{"formula": "NpAu₂Ge₂ (neptunium gold germanide)", "sg": "I4/mmm", "xc": "SevenNet-l3i5 (machine-learned potential)", "remark": "not the ground state", "mean atomic volume [Å³/atom]": 20}
{"formula": "ordered Sn₀.₅Ge₀.₅Te", "sg": "Pm", "case": "(0 1 0) surface, top layer half a plane of GeTe, then SnTe", "xc": "r2SCAN+rVV10", "outward relaxation of surface Ge atoms relative to the slab center [angstrom]": -0.49, "outward relaxation of surface Te atoms relative to the slab center [angstrom]": 0.05}
{"formula": "HfZr3Sb2P2", "sg": "P3m1", "case": "S substituting for P (next to 3 Hf and 3 Zr), 1 in 8", "xc": "r2SCAN+SOC", "near-Fermi-level density of states (DOS, window half-width ≈ 0.4 eV) [states/eV per atom]": 0.267}
{"formula": "Sr₂AuAl₇ intermetallic", "sg": "P4mm", "xc": "r²SCAN", "plasma energy ħω_p [eV]": 3.96, "Fermi-surface rms average of v_F [×10⁵ m/s]": 7.01, "ρλ [×10⁻¹⁶ Ω m²]": 23.5, "minimum plasma frequency [eV]": 2.00, "max. plasma freq. [eV]": 4.64, "ρ_0λ along the best axis [×10⁻¹⁶ Ω m²]": 17.8}
{"formula": "orthorhombic LaBO₃", "xc": "r²SCAN", "rigidity modulus [GPa]": 51.7, "E-modulus [GPa]": 135, "ν": 0.30, "ρ_calc [g/cm^3]": 5.30, "inverse volume compressibility [GPa]": 109, "universal elastic anisotropy (A_U)": 0.69, "experiment": "LaBO3 (high-temperature monoclinic, P21/m): density 5.06 g/cm³ (directly measured density)"}
{"formula": "Zr₂Pt₂GaSb (zirconium platinum gallium antimonide)", "sg": "I4̄2d", "case": "point defect V_Ga, in the growth environment that most promotes this defect", "xc": "r2SCAN with HSE06 band edges", "remark": "further charges may be stable", "defect formation energy at mid-gap [eV]": 2.91}
{"formula": "hexagonal Pd₂Si(0001) deposited on orthorhombic Rb₂S₃(110)", "xc": "r2SCAN+rVV10", "shortest distance across the interface [angstrom]": 2.21, "interface dipole potential step ΔV [eV]": 1.78}
{"formula": "C₁₅H₁₄N₂O₃", "sg": "Cc", "xc": "r2SCAN+rVV10", "energy above the hull (EAH) [meV atom⁻¹]": 261, "cohesive energy [eV per atom]": 5.03, "ρ_calc [g/cm^3]": 1.45}
{"formula": "Mg3Al14O24", "sg": "Cm", "case": "Ni on Mg's site, site 2a at 0.17 0 0.42", "xc": "r2SCAN with HSE06 band edges", "remark": "further charges may be stable", "no-phonon line energy for electron trapping by the defect in charge state +1 [eV]": 4.56, "relaxation energy for electron capture in charge state +1 [eV]": 1.06, "⟨ħω⟩ (e⁻ capture, initial q = +1) [meV]": 89, "lower bound to the Huang-Rhys S factor for electron capture at a centre in charge state +1": 11.9, "classical energy barrier to non-radiative electron capture by the defect in charge state +1 [eV]": 2.91, "luminescence band maximum for radiative capture of an electron by the defect with charge +1 [eV]": 3.51}
{"formula": "Al₂AmBr₈ (aluminum americium bromide)", "sg": "P2/c", "xc": "r2SCAN+rVV10 shifted to the HSE06 gap", "long-wavelength index of refraction": 1.82, "electronic dielectric constant": 3.31, "n at 589 nm": 1.86, "birefringence in the long-wavelength limit": 0.034, "birefringence value (Δn) at λ = 589 nm": 0.040, "E_onset (direct absorption, α = 1/μm) [eV]": 3.02}
{"formula": "BaAgIn₄ intermetallic", "sg": "Cmcm", "xc": "r²SCAN", "reflectivity at 450 nm [%]": 66, "reflectivity at 550 nm [%]": 69, "reflectivity at 633 nm [%]": 73, "reflectivity at 650 nm [%]": 74}
{"formula": "FeB4O7", "sg": "P21/m", "case": "at 600 K", "xc": "r2SCAN+U", "a-axis lattice thermal conductivity of a single 100 nm grain [W m-1 K-1]": 5.0, "κ_L along b in a single 100 nm grain [W m-1 K-1]": 6.0, "lattice thermal conductivity κ_L of an individual 100 nm crystallite along the c axis [W m-1 K-1]": 5.1}
{"formula": "Cu₂ZrS₃ (copper zirconium sulfide)", "sg": "C2/m", "case": "negative charge carriers (e⁻)", "xc": "r2SCAN with spin–orbit coupling", "remark": "The undoped crystal's own electrons and holes change the coefficient by 10 μV/K or more up to 10¹⁸ per cm³ at 600 K and up to 10¹⁹ at 900 K, and the second set's often at heavier doping and lower temperature too. Those values hang on the gap, and on giving electrons and holes the same relaxation time. r2SCAN usually makes a gap too narrow", "maximum power factor divided by relaxation time at 300 K [×10¹⁰ W/(m K² s)]": 6.0, "maximum power factor divided by relaxation time at 600 K [×10¹⁰ W/(m K² s)]": 16, "maximum power factor divided by relaxation time at 900 K [×10¹⁰ W/(m K² s)]": 23}
{"formula": "Mg₃Ag₂Al₇ intermetallic", "sg": "R3̄m", "xc": "r²SCAN", "plasma energy ħω_p [eV]": 5.96, "Fermi-surface rms average of v_F [×10⁵ m/s]": 8.99, "ρλ [×10⁻¹⁶ Ω m²]": 13.3, "minimum plasma frequency [eV]": 3.74, "max. plasma freq. [eV]": 6.80, "ρ_0λ along the best axis [×10⁻¹⁶ Ω m²]": 10.5}
{"formula": "Sr₂ZnBiAs (strontium zinc bismuth arsenide)", "sg": "Cmc2₁", "xc": "r²SCAN", "ρ_calc [g/cm^3]": 5.600, "⟨d_NN⟩ [angstrom]": 2.791, "cell length a [angstrom]": 4.475, "unit-cell parameter b [angstrom]": 18.77, "lattice parameter c [angstrom]": 7.407, "⟨d⟩ from the Bi site to its 2 NNs [angstrom]": 2.708}
{"formula": "Hf₂NbSb (hafnium niobium antimonide)", "sg": "P4/mmm", "case": "point defect Ti_Nb, substitution level 1/8", "xc": "r²SCAN", "substitution energy [eV]": 0.1}
{"formula": "MnVO₄ (manganese vanadium oxide)", "sg": "Imma", "case": "temperature: 300", "xc": "Boltzmann equation in the hybrid HSE06", "phonon ⟨Γ/ω⟩ at 300 K (HSE06, BTE) [%]": 2.80, "relative coherence contribution to the lattice thermal conductivity at 300 K (BTE, HSE06) [%]": 6.61}
{"formula": "Ge1 Pt1 S1", "sg": "P2₁3", "xc": "r²SCAN", "bulk-to-shear modulus ratio": 1.69, "speed of sound (longitudinal) [km/s]": 5.21, "transverse sound velocity [km/s]": 3.00, "Debye-averaged speed of sound [km/s]": 3.33, "T_D [K]": 385, "κ_ph,min [W m-1 K-1]": 0.94}
{"formula": "zinc-blende ZnSe", "sg": "F4̄3m", "case": "Li_Zn–Li_Zn", "xc": "r²SCAN", "metastable trap level E_t − E_v (0/-1) [eV]": -0.19, "metastable trap level E_t − E_v (-1/-2) [eV]": 0.36}
{"formula": "Zr₂Ta₃Ir intermetallic", "sg": "P6₃/mmc", "xc": "r²SCAN", "average Bader charge of Zr [e]": 1.37, "average Bader charge of Ta [e]": -0.11, "average Bader charge of Ir [e]": -2.42}
{"formula": "Sr2CoMoO6", "sg": "I4/m", "xc": "MS-PBEl", "near-Fermi-level density of states (DOS, window half-width ≈ 0.4 eV) [states/eV per atom]": 0.118, "spin polarization near E_F [%]": 78.09, "maximum atom-resolved spin moment [μB]": 0.958}
{"formula": "Cs2KCeBr6", "sg": "Fm-3m", "xc": "HSE", "calculated minimum direct band gap [eV]": 4.72}
{"formula": "RuCuAl₄ intermetallic", "sg": "P4/mmm", "case": "+2.25% isotropic strain within the (001) plane", "xc": "r²SCAN", "cell length a [angstrom]": 4.205, "lattice parameter c [angstrom]": 5.662, "ρ_calc [g/cm^3]": 4.519, "⟨d_NN⟩ [angstrom]": 2.529, "shortest Al–neighbor distance in the first coordination shell [angstrom]": 2.527, "longest Al–neighbour distance in the first coordination sphere [angstrom]": 2.543}
{"formula": "KZnP", "sg": "P63/mmc", "case": "Cu on Zn's site", "xc": "r2SCAN, against HSE06's band edges", "acceptor level above the VBM [eV]": 0.58, "distance of the deepest charge transition level from the closer band edge [eV]": 0.58}